Calculated properties

1. Ta11V4 [P4_2/mnm, #136]: MS2 magnetic moment 0.00 μB/formula unit
2. Mn13Ge2 [P-1, #2]: GGA-PBEsol (remark: the magnetic order is undecided) total spin moment 0.44 μB per formula unit
3. Hf2Zr2CN3 [R-3m]: r²SCAN net moment per formula unit 0.00 μB
4. Lu2HfZrAuTl3 [P4mm, #99]: r²SCAN magnetic moment per formula unit 0.00 μB
5. MnNi5 [P-62m, #189]: BLYP+SOC total magnetic moment per formula unit 5.68 μB
6. MnNi5Al [P4/mmm, #123]: WC (remark: not the ground state) net magnetic moment 0.00 μB/formula unit
7. TlLa2NbMo2O12 [P-1, #2]: r²SCAN net moment per formula unit 0.00 μB
8. ReFe3Si4 [P4/mmm, #123]: r²SCAN net magnetic moment 0.00 μB/formula unit
9. Y4C4I3Br [Cm, #8]: r²SCAN+rVV10 total spin moment 0.00 μB/formula unit
10. Mn2PtPdNi2 [P4/mmm, #123]: GGA-PBEsol (remark: another spin order may be lower) net magnetic moment 9.11 μB per formula unit
11. PmHg2Te [Cmcm, #63]: r²SCAN+rVV10 (remark: 4f moments left out) magnetic moment per formula unit 0.00 μB
12. MoRe2Tc3 [P-62m, #189]: r²SCAN magnetic moment 0.00 μB per formula unit
13. SbAs3S6 [P-1, #2]: r²SCAN+rVV10 net magnetisation per formula unit 0.00 μ_B
14. Nb6InSn [Pm-3, #200]: GGA-PBE total moment μ_tot 0.00 μB per formula unit
15. Ti2Pt2BeSi [P21/m]: r²SCAN+rVV10 (remark: the magnetic order is undecided) net magnetisation per formula unit 0.00 μ_B
16. RbCa23BiZr3O32 [Amm2, #38]: r²SCAN0 net moment 0.00 μB/formula unit
17. CoPt5Zn4 [P4/mmm]: r²SCAN magnetic moment 2.51 μB per formula unit
18. CsTlRuBr6 [F-43m, #216]: r²SCAN (remark: another spin order may be lower) magnetic moment 2.00 μB per formula unit
19. BaRu2P2 [I4/mmm, #139]: r²SCAN net magnetisation per formula unit 0.00 μ_B
20. Co11Pb3Si2 [P4/mmm, #123]: HSE06 (remark: another spin order may be lower) net magnetisation per formula unit 15.58 μ_B
21. Al3CoN [R3m, #160]: LDA magnetic moment per formula unit 0.00 μB
22. Mg2Cd2TeS3 [Pmn2_1, #31]: r²SCAN+rVV10 net magnetic moment 0.00 μB per formula unit
23. Fe2Si [P6_3/mmc, #194]: revTPSS (remark: another spin order may be lower) total magnetic moment 3.38 μB/formula unit
24. La5Pt2Ag [I4/mcm, #140]: r²SCAN net magnetisation per formula unit 1.2 μ_B